formula & space group & functional & remark & magnetic moment [μB/formula unit] \\
\hline
Ba$_2$NiN$_2$ & I4/mmm, tetragonal & mTASK & other calculations of this phase find no net moment & 2.0 \\